Sc2RhIn8 (No. 123); r2SCAN meta-GGA; volume-normalised absorption cross-section of a small spherical particle in water over 400–700 nm 13 μm²/μm³; volume-normalised absorption cross-section of a small spherical particle in water over 700–1350 nm 3.8 μm²/μm³
Sr6MgAg5 (Immm); r2SCAN meta-GGA; orbital-resolved DOS at E_F for Sr 4d (eV⁻¹ per Sr atom) 1.17; orbital-resolved DOS at E_F for Ag 4d (eV⁻¹ per Ag atom) 0.039
AlCrS3 (No. 62); r2SCAN meta-GGA; electron effective mass along b 1.2 m_0; effective mass of electrons along the crystallographic a axis 1.9 m_0; electron mass parallel to the c-axis 12 m_0
AcCl3 (P63/m), at 300 K; r²SCAN+rVV10; median MFP of heat-carrying phonons 30 nm; thermal-conductivity-weighted median phonon group velocity 1.8 km/s; median τ of heat-carrying phonons 13 ps